Calculated properties

Crystal  Symmetry  System  Method  Remark  Result  observed
VMnAl2  F-43m  -3% uniaxial strain along [110], other dimensions held  PET-OMat-S (machine-learned potential)  -  lowest zone-center optical phonon frequency (negative if imaginary) 193.0 cm-1  -
AlV2Nb  No. 225  calculated at 300 K  r2SCAN  -  size of cubic forces relative to harmonic forces in per cent for classical thermal motion 10; four-phonon share of heat-carrying phonon scattering in per cent 8; coherences' conductivity κC as a percentage of total lattice thermal conductivity 1  -
Hg3Cs2Se4  No. 72  -  r2SCAN+rVV10  -  11 component of the elastic stiffness tensor in Voigt notation 37.5 GPa; 12 component of the elastic stiffness tensor in Voigt notation 19.9 GPa; 13 component of the elastic stiffness tensor in Voigt notation 16.4 GPa; 22 component of the elastic stiffness tensor in Voigt notation 39.6 GPa; 23 component of the elastic stiffness tensor in Voigt notation 19.0 GPa; 33 component of the elastic stiffness tensor in Voigt notation 36.7 GPa  -
VCa2O4  No. 122  -  r2SCAN+U shifted to the HSE06 gap  -  photon energy hν at the 1 per micron onset of direct absorption 3.76 eV; calculated onset–gap separation (E_onset − E_gap) 0.92 eV; photon energy hν at the 10 per micron onset of direct absorption 4.89 eV; α_direct at λ = 589 nm 0.00 per μm; maximum theoretical PV efficiency for a 0.5-micrometer-thick absorber (direct absorption only) 1.0 %  -
Ir4Ni2Fe3  No. 12  193Ir nuclear gamma resonance (NGR) spectrum  r2SCAN  -  average Mössbauer isomer shift (IS) referenced to iridium metal 0.61 mm/s  -
InBiS3  No. 62  In_{Bi} center, at the chemical potential limit most favorable to the defect  r2SCAN+rVV10 with HSE06 band edges  further charges may be stable  defect formation enthalpy with the Fermi energy at midgap 0.64 eV  -
CuPbRbF6  No. 74  -  r2SCAN+U  -  net magnetic moment μ 0.00 Bohr magnetons per atom  -
Sn4CaSr3O12  No. 6  -  r2SCAN  -  energy above the convex hull 8 meV per atom; cohesive energy 5.21 eV/atom; calculated density 6.17 g/cm³; heat of formation with spin-orbit effects included -2.473 eV/atom  -
Sn2Zn2Sb3As  No. 5  -  r2SCAN+rVV10  -  calculated density 5.69 g/cm³; E_hull (compound itself excluded from the hull) 11 meV per atom; cohesive energy 2.81 eV/atom  -
FePtPd14  Amm2  -  HISS  -  net magnetic moment μ 0.61 Bohr magnetons per atom  -
Cr3MnCu2Se8  No. 166  calculated at 300 K  r2SCAN  -  size of cubic forces relative to harmonic forces in per cent for classical thermal motion 19; four-phonon share of heat-carrying phonon scattering in per cent 7; coherences' conductivity κC as a percentage of total lattice thermal conductivity 2  -
Al3Pd4Zr  No. 166  -  r2SCAN  -  L* 75; CIELAB a* 0.00; color parameter b* 5; CIELAB chroma C* 5  -
CaSr2Ba3O6  No. 12  -  r2SCAN  without LO-TO splitting  highest optical phonon frequency at Γ 420 cm-1  -
interface between Be(0001) and Ta-terminated TaB2(0001)  -  -  r2SCAN+rVV10  -  separation work 4.69 J m-2; Wad (capped at 2γ_metal) 3.99 J m-2; contact angle θ 0 deg; equilibrium interface separation deq 1.91 Å  -
Na2TiTeO6  R3  -  r2SCAN  -  lowest zone-center optical phonon frequency (negative if imaginary) 163.1 cm-1  -
orthorhombic BaF2  Pnma  interstitial Li  HSE06  further charges may be stable  (0/+1) charge transition level above the VBM 8.48 eV; (0/+1) charge transition level below the CBM 0.64 eV  -
RbZnH2Se2O6Cl  No. 13  F_{O} center, 4g site at (0.03, 0.22, 0.93), under growth conditions most favorable to the defect  r2SCAN with HSE06 band edges  -  defect formation enthalpy with the Fermi energy at midgap 1.19 eV  -
zinc tungsten oxide  No. 14  hole carriers  HSE06+SOC  -  thermoelectric power at 300 K and a carrier density of 1e+18 cm⁻³ 465 μV/K; thermoelectric power at 300 K and a carrier density of 1e+19 cm⁻³ 271 μV/K; thermoelectric power at 300 K and a carrier density of 1e+20 cm⁻³ 109 μV/K; thermoelectric power at 300 K and a carrier density of 1e+21 cm⁻³ 51 μV/K  -
ZrIrPt2  P4/mmm  neutral Zr vacancy, 32-atom cell, from the pure elements  PBEsol  -  formation enthalpy 5.45 eV  -
SnHfO4  No. 65  v_{O} center, 4i Wyckoff site with reduced coordinates (0, 0.31, 0)  r2SCAN with HSE06 band edges  -  ZPL (h⁺ capture at q = +1) 2.48 eV; average vibrational quantum for hole capture by a center of charge +1 53 meV  -
RbNa2Sc3S6  Cm  -  LAK  doubtful: it includes the strain energy of another functional's geometry  ΔHf -1.97 eV/atom  -
BaCaS2  P63/mmc  -  r2SCAN+rVV10  -  cell volume per atom 27.1 Å^3/atom  -
amorphous 54.8HfO2·26.9ZrO2·7.5Al2O3·10.8TiO2  -  -  r2SCAN+rVV10  a learned potential made the glass  mass density (ρ) 7.351 g/cm³; Young's modulus (Y) 154.126 GPa; mean number of nearest neighbours around a cation 6.163; bond length averaged over all bonds 2.068 Å; formation energy -3.614 eV/atom  -
UCdPb2O8  No. 47  -  r2SCAN  -  calculated density 8.57 g/cm³; E_hull (compound itself excluded from the hull) 52 meV per atom; cohesive energy 4.67 eV/atom  -
MgBi2  Cmcm  -  r2SCAN+rVV10  -  Bi 6s PDOS at EF (states/eV/Bi atom) 0.025; Bi 6p PDOS at EF (states/eV/Bi atom) 0.67  -
Y2MgRh5Ge2  P4/mbm  -  r2SCAN  -  ΔHf -0.81 eV/atom  -
Ba3Cd2Sb4  C2/m  electrons  HSE06+SOC  -  thermoelectric power at 900 K and a carrier density of 1e+18 cm⁻³ -15 μV/K; thermoelectric power at 900 K and a carrier density of 1e+19 cm⁻³ -18 μV/K; thermoelectric power at 900 K and a carrier density of 1e+20 cm⁻³ -42 μV/K; thermoelectric power at 900 K and a carrier density of 1e+21 cm⁻³ -28 μV/K  -
MnN2H4SO4  No. 56  -  r2SCAN  -  bulk/shear modulus ratio 1.61; P-wave velocity VP 5.09 km s⁻¹; shear sound velocity 2.97 km s⁻¹; Debye velocity 3.29 km s⁻¹; Debye temperature TD 463 K; minimum lattice thermal conductivity 1.4 W/(m K)  -
PaLaSr2As4  No. 10  -  r2SCAN+rVV10  -  per-atom electron population of the occupied As(4s) states 1.6; occupied As 4s band centre relative to the VBM -9.58 eV; per-atom electron population of the occupied As(4p) states 4.1; occupied As 4p band centre relative to the VBM -1.57 eV  -
AlMg3La2  No. 166  -  r2SCAN  -  11 component of the elastic stiffness tensor in Voigt notation 82.6 GPa; 12 component of the elastic stiffness tensor in Voigt notation 26.2 GPa; 13 component of the elastic stiffness tensor in Voigt notation 23.9 GPa; 33 component of the elastic stiffness tensor in Voigt notation 83.6 GPa; 44 component of the elastic stiffness tensor in Voigt notation 24.9 GPa; 14 component of the elastic stiffness tensor in Voigt notation 1.0 GPa  -
rubidium perchlorate  No. 62  -  r2SCAN  -  modulus of rigidity 7.0 GPa; Young's modulus (Y) 18.6 GPa; Poisson coefficient 0.33; calculated density 3.07 g/cm³; K 18.5 GPa; elastic anisotropy index Aᵁ 1.7  density 3.014 g/cm³ (orthorhombic, single crystal), bulk modulus 17.1 GPa
barium tetragermanate  No. 150  v_{O} center, 6g site at (0.25, 0.51, 0.33), under growth conditions most favorable to the defect  r2SCAN with HSE06 band edges  further charges may be stable  charge-state +2 formation energy (EF at the VB maximum) -4.88 eV; charge-state +1 formation energy (EF at the VB maximum) -1.70 eV; charge-state 0 formation energy (EF at the VB maximum) 0.77 eV  -